r²SCAN run on intermetallic CoNiPt2 (P-6m2), at the lattice parameters of CoNiCu2 finished: net magnetic moment = 0.8 μB per atom
r²SCAN run on intermetallic VNi5Ir6 (Immm) finished: plasma frequency = 4.14 eV, rms Fermi velocity = 2.99 ×10⁵ m/s, resistivity times mean free path = 9.48 ×10⁻¹⁶ Ω m², lowest plasma frequency = 3.90 eV, highest plasma frequency = 4.52 eV, resistivity times mean free path along best axis = 8.09 ×10⁻¹⁶ Ω m²
r2SCAN+rVV10 run on Pnma GeS(100) on P21/c Bi2O3(010) finished: work of separation = 0.414 J/m², shortest distance across = 1.94 Å, interface dipole = 1.41 eV
r²SCAN run on strontium copper aluminum sulfide (SrCu2AlS4) (I-42m) finished: states at the Fermi level = 0.34 per eV per atom